{"compound": "AlxGa1−xN (x = 0.25)–InxAl1−xN (x = 0.1875) heterointerface, coherently strained to (0001)-oriented ZnO", "method": "HSE06 with spin–orbit coupling", "calculated band gap of Al0.25Ga0.75N [eV]": 3.445, "calculated band gap of In0.1875Al0.8125N [eV]": 3.665}